DFT results

1. Rh2MnAl (space group P4/mmm): HISS unit cell volume 54.82 Å³, number of formula units Z 1, volume per atom 13.71 Å³
2. BaSrSnO4 (space group Cmcm): DFT-r2SCAN unit cell volume 438.5 Å³, number of atoms in the cell 28
3. NaLi2NbSe4 (space group C2/m): r2SCAN+rVV10 unit cell volume (64 atoms) 1355 Å³, volume per atom 21.17 Å³
4. La4Rh3 (space group I-43d): DFT-PBE unit cell volume 732.5 Å³, number of atoms in the cell 28
5. NbRu (space group P4/mmm): WC unit cell volume 31.12 Å³, number of atoms in the cell 2, volume per atom 15.56 Å³
6. Ta2W2CN3 (space group P3m1): MACE-MPA-0 (machine-learned potential) unit cell volume 84.31 Å³, number of formula units Z 1, volume per atom 10.54 Å³
7. ZnNi2Br6 (space group P-31m): rVV10 unit cell volume (Z = 1) 220.5 Å³
8. CuNCO (space group Cmcm): MACE-MPA-0+D3(BJ) (machine-learned potential) unit cell volume (16 atoms) 197.1 Å³, volume per atom 12.32 Å³
9. Cd5ZnS4Te2 (space group Pmm2): DFT-PBEsol unit cell volume 319.8 Å³, number of atoms in the cell 12
10. RuTaCN (space group P63mc): DFT-r2SCAN unit cell volume 100.6 Å³, number of atoms in the cell 8
11. ordered AlP0.5As0.5 (space group Cm): GFN1-xTB (tight binding) unit cell volume (24 atoms) 514.4 Å³
12. Ba5O4 (space group I4/m): MACE-MPA-0 (machine-learned potential) unit cell volume 465.8 Å³, number of formula units Z 2
13. ZrPd3 (space group Pm-3m): r2SCAN-L unit cell volume 65.11 Å³, number of atoms in the cell 4, volume per atom 16.28 Å³
14. RuFeTe4 (space group P2/m): DFT (LDA) unit cell volume 126.2 Å³, number of formula units Z 1
15. Ag12Au3Sn (space group P4/mmm): DFT-r2SCAN unit cell volume 283.2 Å³, number of formula units Z 1, volume per atom 17.70 Å³
16. Ta4Si (space group P-1): DFT-r2SCAN unit cell volume 1386 Å³, number of formula units Z 16, volume per atom 17.33 Å³
17. copper(II) sulphide (space group P42/mmc): PET-MAD-S 1.6 (machine-learned potential) unit cell volume 70.65 Å³, number of atoms in the cell 4
18. CaCoC (space group P4/nmm): DFT-r2SCAN unit cell volume 92.60 Å³, number of formula units Z 2
19. TiIrGeSi (space group P4mm): DFT-HSE06 unit cell volume 57.19 Å³, number of atoms in the cell 4, volume per atom 14.30 Å³
20. Ca3P2As4I4 (space group P3m1): PET-OMAD-S (machine-learned potential) (remark: doubtful: it relaxed to a cell whose proportions differ from the given one's by over 8%) unit cell volume (13 atoms) 392.3 Å³
21. LaPdGa2Si (space group Imm2): r2SCAN+SOC unit cell volume 189.8 Å³, number of formula units Z 2
22. Mg2Cd3Se5 (space group I-4m2): r2SCAN+D4 unit cell volume 549.7 Å³, number of formula units Z 2
23. NaMg4 (space group P-3): DFT-r2SCAN unit cell volume (Z = 15) 1888 Å³, volume per atom 25.18 Å³
24. Tl2SnS2 (space group P-3m1): DFT-PBEsol unit cell volume 134.2 Å³, number of atoms in the cell 5
25. TlCuCoCl6 (space group P1): r2SCAN+U+rVV10 unit cell volume 425.7 Å³, number of formula units Z 2
26. La2InGe (space group Amm2): DFT-r2SCAN unit cell volume 240.1 Å³, number of atoms in the cell 8
27. hcp aluminium (space group P63/mmc): DFT-PBEsol unit cell volume 32.76 Å³, number of atoms in the cell 2
28. SiGe3 (space group Cmcm): GFN1-xTB (tight binding) unit cell volume 379.9 Å³, number of formula units Z 4
29. Cu2InSe2S (space group Cc): DFT-r2SCAN unit cell volume (24 atoms) 524.2 Å³
30. YGaAl4N6 (space group Cm): PET-MAD-S 1.6 (machine-learned potential) unit cell volume (24 atoms) 281.2 Å³
31. IrCo5Ni (space group Cmmm): DFT-PBEsol unit cell volume (28 atoms) 306.9 Å³
32. Cu2IrO4 (space group P4122): DFT-r2SCAN unit cell volume 301.8 Å³, number of atoms in the cell 28